First-principles data

CuReF<sub>6</sub> (Cc, monoclinic) was studied in DFT-r2SCAN, where its m<sub>n</sub>* at 8° to the bc-plane normal equals 11 m_e, its m<sub>e</sub>* (8° from [001]) equals 30 m_e and its electron mass parallel to the b-axis equals 46 m_e.
WMoSe<sub>3</sub>S (P3m1, trigonal) was studied in r²SCAN+rVV10, where its ab-plane effective electron mass equals 0.29 m_e.
CdMn3I8 (R-3m) was studied in r²SCAN+U+rVV10, where its ab-plane effective electron mass equals 0.33 m_e and its effective mass of electrons along the crystallographic c axis equals 0.74 m_e.
K7Au3O2 (I4/mmm) was studied in DFT-r2SCAN, where its ab-plane effective electron mass equals 0.40 m_e and its effective mass of electrons along the crystallographic c axis equals 7.5 m_e.
C<sub>14</sub>H<sub>17</sub>NO<sub>6</sub>S (P-1, triclinic) was studied in r²SCAN+rVV10, where its conduction-band effective mass at 7° from [1−10] equals 1.9 m_e and its conduction-band effective mass at 8° from [110] equals 8.1 m_e.
Within r²SCAN+rVV10, CsBaTmCl<sub>6</sub> (P-31c, trigonal) is found to have an ab-plane effective electron mass of 0.52 m_e and an effective mass of electrons along the crystallographic c axis of 0.59 m_e.
Within r²SCAN+rVV10, TaC<sub>2</sub>H<sub>6</sub>SeCl<sub>5</sub> (Cmc2<sub>1</sub>, orthorhombic) is found to have an effective mass of electrons along the crystallographic c axis of 3.5 m_e, an electron effective mass along the a axis of 20 m_e and an electron mass parallel to the b-axis of 46 m_e.
Within r²SCAN+U+rVV10, Mg<sub>3</sub>MnCl<sub>8</sub> (R-3m, rhombohedral) is found to have an ab-plane effective electron mass of 4.5 m_e and an effective mass of electrons along the crystallographic c axis of 26 m_e.
Within r²SCAN+rVV10, CuRe2(NH3)4O8 (P-1) is found to have a conduction-band effective mass at 2° from [01−1] of 2.1 m_e and a conduction-band effective mass at 11° from [111] of 10 m_e.
Within DFT-r2SCAN, thorium nitride fluoride (ThNF) (R-3m, rhombohedral) is found to have an ab-plane effective electron mass of 0.87 m_e.
CaTcO4Br (C2/m) was studied in DFT-r2SCAN, where its electron mass 3° off the a-axis equals 3.6 m_e, its electron mass parallel to the b-axis equals 3.6 m_e and its electron mass 3° off the ab-plane normal equals 31 m_e.
ZrSnSeS<sub>3</sub> (Pmn2<sub>1</sub>, orthorhombic) was studied in r²SCAN+rVV10, where its electron mass parallel to the b-axis equals 0.29 m_e, its electron effective mass along the a axis equals 0.49 m_e and its effective mass of electrons along the crystallographic c axis equals 8.4 m_e.
Within DFT-r2SCAN, O3-NaScO2 (R-3m) is found to have an ab-plane effective electron mass of 1.1 m_e and an effective mass of electrons along the crystallographic c axis of 1.7 m_e.
Rb<sub>3</sub>Ho<sub>3</sub>HfS<sub>8</sub> (R-3m, rhombohedral) was studied in r²SCAN+rVV10, where its ab-plane effective electron mass equals 0.51 m_e and its effective mass of electrons along the crystallographic c axis equals 1.2 m_e.
BaVO<sub>3</sub> (Cm, monoclinic) was studied in r²SCAN+U, where its electron mass 4° off the ab-plane normal equals 0.63 m_e, its electron mass parallel to the b-axis equals 3.4 m_e and its electron mass 4° off the a-axis equals 4.3 m_e.
La<sub>2</sub>FePtO<sub>6</sub> (P-1, triclinic) was studied in r²SCAN+U, where its conduction-band effective mass at 21° from [111] equals 1.4 m_e, its conduction-band effective mass at 20° from [1−1−1] equals 1.5 m_e and its conduction-band effective mass at 10° from [101] equals 2.4 m_e.